Calculated properties

Crystal	Symmetry	experiment	Theory	Remark	ΔE_f [eV/atom]
ReWS2Se2	Pm	-	SevenNet-0 (machine-learned potential)	doubtful: it includes the strain energy of another functional's geometry	-0.57
Hf5NbN6	C2/m	-	DFT-r2SCAN	-	-1.78
AsS	P-3m1	As4S4 (realgar, P21/c): formation enthalpy = -33.533 kcal/mol, or -0.18177 eV/atom (298 K)	r2SCAN+D3(BJ)	-	-0.10
Mg4Au4Cd3Ga	P-43m	-	DFT-r2SCAN	-	-0.36